Computed values

At the AMSET without the carriers' screening of phonons (r2SCAN's bands fitted to HSE06's, with spin-orbit coupling) level, BaMg$_4$SnSb$_2$ (R$\bar{3}$m, rhombohedral) (temperature: 900, bands: hse06, carriers: electrons, doping: 19) shows a μ$_e$ (AMSET, 900 K) of 42 cm² V⁻¹ s⁻¹, a second-best-axis μ$_n$ at 900 K computed with AMSET of 53 cm² V⁻¹ s⁻¹, a ratio of POP to total scattering rate for electrons in the pristine crystal at T = 900 K of 93 %, an electron POP scattering rate at 900 K (undoped crystal) of 130.0 per ps, an electron mobility at n = 10¹⁹ cm⁻³ and 900 K (AMSET) of 40 cm² V⁻¹ s⁻¹ and a σ (AMSET, n$_e$ = 10¹⁹ cm⁻³, T = 900 K) of 67 S/cm.